DFT results

| Crystal | Space group | Method | Vibrational Helmholtz free energy at 50 K [meV atom⁻¹] | Vibrational Helmholtz free energy at 100 K [meV atom⁻¹] | Vibrational Helmholtz free energy at 200 K [meV atom⁻¹] | Vibrational Helmholtz free energy at 298 K [meV atom⁻¹] | Vibrational Helmholtz free energy at 600 K [meV atom⁻¹] | Vibrational Helmholtz free energy at 1000 K [meV atom⁻¹] |
|---|---|---|---|---|---|---|---|---|
| monoclinic LiN$_3$ | C2/m | DFT-r2SCAN | 103 | 102 | 93 | 77 | -4 | -162 |
| CaAgSb | P63mc | r2SCAN+rVV10 | 21 | 15 | -11 | -49 | -209 | -481 |
| trigonal In$_3$Pt$_2$ | P$\bar{3}$m1 | DFT-r2SCAN | 19 | 12 | -16 | -55 | -221 | -501 |
| CaRhRuO6 | P-31c | DFT-r2SCAN | 65 | 64 | 55 | 38 | -48 | -218 |
| monoclinic Sb$_2$S$_3$ | P2$_1$/c | r2SCAN+rVV10 | 32 | 27 | 5 | -26 | -166 | -411 |
| monoclinic CoBr$_2$·2H$_2$O | C2/m | r2SCAN+U+rVV10 | 155 | 152 | 139 | 119 | 25 | -146 |
| Ho2O2(CN2) | P-3m1 | DFT-r2SCAN | 84 | 83 | 73 | 57 | -29 | -195 |
| C8H10O8P2U | P21/c | r2SCAN+rVV10 | 181 | 180 | 173 | 163 | 111 | 0.0 |
| tetragonal BiInPt$_2$Ti$_2$ | I$\bar{4}$2d | DFT-r2SCAN | 28 | 24 | 3 | -29 | -170 | -417 |
| rhombohedral BiFeB$_2$O$_6$ | R$\bar{3}$ | r2SCAN+U | 92 | 91 | 82 | 68 | -9 | -161 |
| tetragonal MnSrSbF | P4/nmm | DFT-r2SCAN | 28 | 24 | 3 | -29 | -169 | -416 |
| orthorhombic ZnNa$_2$S$_2$ | Ibam | DFT-r2SCAN | 31 | 27 | 8 | -21 | -155 | -393 |
| tetragonal ZnHgTe$_2$ | I$\bar{4}$2d | r2SCAN+rVV10 | 17 | 9 | -23 | -67 | -244 | -539 |
| CoAl2Cl8 | C2/c | r2SCAN+U+rVV10 | 39 | 34 | 15 | -14 | -144 | -374 |
| orthorhombic Si$_2$Se | Cmcm | r2SCAN+rVV10 | 51 | 48 | 34 | 11 | -97 | -297 |
| monoclinic TiGd$_2$O$_5$ | P2$_1$/c | DFT-r2SCAN | 62 | 60 | 49 | 31 | -63 | -243 |